formula; space group; method; result
V5Pd; C2/m; DFT-PBEsol; unit-cell volume (Z = 2) 158.0 Å³
IrGeP; Pmn21, no. 31; BLYP; "unit-cell volume 104.3 Å³; number of atoms in the cell 6; volume per atom 17.38 Å³"
Sn2PbSi2Ge5; C2, no. 5; DFT-PBEsol; "unit-cell volume (Z = 2) 515.2 Å³; volume per atom 25.76 Å³"
In2Ga intermetallic; Cmmm, no. 65; DFT (LDA); unit-cell volume (Z = 4) 269.3 Å³
Ti2RhAu3 intermetallic; P4mm, no. 99; rMS-RPBEl; "unit-cell volume 96.68 Å³; number of formula units Z 1"
cobalt indium germanide (Co3In2Ge); Cmmm, no. 65; PET-OMat-S (machine-learned potential); unit-cell volume (Z = 2) 172.8 Å³
C7H3N3O4; Pbcn, no. 60; r2SCAN+rVV10; "unit-cell volume 708.6 Å³; number of formula units Z 4; volume per atom 10.42 Å³"
HfSnSe2Te2; P-3m1; r2SCAN+D3(BJ); "unit-cell volume 170.2 Å³; number of atoms in the cell 6; volume per atom 28.36 Å³"
iron chromium sulfide (Fe3Cr8S16); P-4m2, no. 115; DFT-r2SCAN; "unit-cell volume 489.5 Å³; number of atoms in the cell 27"
GdAlCl6; C2; r2SCAN+rVV10; "unit-cell volume (16 atoms) 419.8 Å³; volume per atom 26.24 Å³"
hafnium tantalum titanium silicide (HfTaTiSi6); P2, no. 3; DFT-r2SCAN; "unit-cell volume 133.0 Å³; number of atoms in the cell 9; volume per atom 14.78 Å³"
YMgSiO4F; C2/c, no. 15; r2SCAN+rVV10; "unit-cell volume 354.9 Å³; number of atoms in the cell 32"